Calculated properties

SrBi₂O₆ (space group P-31m) by r²SCAN → αV/3 at 300 K (r2SCAN, full QHA) 7.4 10⁻⁶/K, fraction of the positive contribution to thermal expansion canceled by modes with negative Grüneisen parameters at 300 K (r2SCAN) 10 %, minimum eigenvalue of the thermal expansion tensor at T = 300 K calculated with r2SCAN 5.0 10⁻⁶/K, largest principal value of the r²SCAN thermal expansion tensor at 300 K 11.3 10⁻⁶/K